Compound; Symmetry; System; Functional; Result
Sc3GeSe2; Immm; -; DFT (r2SCAN); minimum over directions of the phonon-limited resistivity ρ at room temperature (r2SCAN, with SOC correction if any) 17.52 μΩ·cm
Sc3Zr2N4; #12; spin-orbit: if heavy; DFT (r2SCAN); "minimum over directions of the phonon-limited resistivity ρ at room temperature (r2SCAN, with SOC correction if any) 19.31 μΩ·cm; ratio of worst-direction to best-direction resistivity in r2SCAN, after any SOC correction 1.40; phonon-limited resistivity at 77 K from the Ziman formula (r2SCAN, including any spin-orbit correction) 1.27 μΩ·cm; d ln ρe-ph/dT at room temperature (r2SCAN, SOC-corrected where applicable) 0.473 % per K; τ_Drude (300 K, r2SCAN, SOC-corrected where applicable) 12.8 fs; r2SCAN plasma frequency 4.05 eV"
Zr4N; #64; -; DFT (r2SCAN); minimum over directions of the phonon-limited resistivity ρ at room temperature (r2SCAN, with SOC correction if any) 47.93 μΩ·cm
Mo; -; -; DFT (r2SCAN); minimum over directions of the phonon-limited resistivity ρ at room temperature (r2SCAN, with SOC correction if any) 5.46 μΩ·cm
Al2Ti5N3; #166; -; DFT (r2SCAN); minimum over directions of the phonon-limited resistivity ρ at room temperature (r2SCAN, with SOC correction if any) 35.61 μΩ·cm
Nd3AlGe3; Imm2; -; DFT (r2SCAN); minimum over directions of the phonon-limited resistivity ρ at room temperature (r2SCAN, with SOC correction if any) 34.46 μΩ·cm